Within r2SCAN, Cu₄As₇TeO₂₄ (space group C2) (remark: the magnetic order is undecided) is found to have a total spin moment of 3.00 μB per formula unit. HgGaI3Br (space group P-1) was studied in optB86b-vdW, where its total spin moment equals 0.00 μB per formula unit. Within r2SCAN, Sc₂ZrAg₂Cd (space group P4/mmm) (remark: the magnetic order is undecided) is found to have a total spin moment of 0.00 μB per formula unit. Within r2SCAN, ScMo₂Fe₉ (space group R3̄m) is found to have a total spin moment of 20.32 μB per formula unit. Within HSE06, NdAs₂O₄Cl (space group P4/mmm) (remark: another spin order may be lower) is found to have a total spin moment of 3.00 μB per formula unit. Within r2SCAN+rVV10, ZnAu3GaSe4 (space group P1) is found to have a total spin moment of 0.00 μB per formula unit. Within r2SCAN, Y₂RuAl (space group Fm3̄m) is found to have a total spin moment of 0.00 μB per formula unit. Lu2HfH2O4 (space group Imm2) was studied in r2SCAN, where its total spin moment equals 0.00 μB per formula unit. Within r2SCAN, SrGaC₃ (space group P6/mmm) is found to have a total spin moment of 0.00 μB per formula unit. Within r2SCAN, Ti₄C₂ON (space group R3̄m) is found to have a total spin moment of 0.00 μB per formula unit. Within optB88-vdW, wolframite-type nickel(II) molybdate (remark: not the ground state) is found to have a total spin moment of 2.00 μB per formula unit. CaDy₂Ta₂WN₆ (space group Cmcm) was studied in r2SCAN (remark: 4f moments left out), where its total spin moment equals 0.00 μB per formula unit. MoMnO4 (space group Cmmm) was studied in PBE, where its total spin moment equals 3.07 μB per formula unit. Ca₂LuF₇ (space group P1̄) was studied in r2SCAN, where its total spin moment equals 0.00 μB per formula unit. Mn₄NiGa₅ (space group P4/mmm) was studied in LDA (remark: another spin order may be lower), where its total spin moment equals 9.61 μB per formula unit. Within r2SCAN, Cs₂AgF₆ (space group Cmcm) (remark: the magnetic order is undecided) is found to have a total spin moment of 1.00 μB per formula unit. tetragonal zirconium(II) hydride was studied in r2SCAN, where its total spin moment equals 0.00 μB per formula unit. Within r2SCAN, Al2SnO5 (space group Cmcm) is found to have a total spin moment of 0.00 μB per formula unit. Cu₂Cr₃NbO₈ (space group P6₃mc) was studied in r2SCAN (remark: another spin order may be lower), where its total spin moment equals 9.00 μB per formula unit. Within r2SCAN+rVV10, CrCl₂ (chromous chloride) (space group P2₁/c) is found to have a total spin moment of 0.00 μB per formula unit. Within r2SCAN+rVV10, CuMgAlTe₃ (space group P2₁/c) is found to have a total spin moment of 0.00 μB per formula unit. Within r2SCAN, Ga₂S₃ (gallium sesquisulfide) (space group C222) is found to have a total spin moment of 0.00 μB per formula unit. Within PBEsol, CaNbO3 (space group Pnma) is found to have a total spin moment of 0.00 μB per formula unit. Within r2SCAN, Fe₃ZnGe₂ (space group P6/mmm) (remark: other calculations of this phase find no net moment) is found to have a total spin moment of 6.22 μB per formula unit.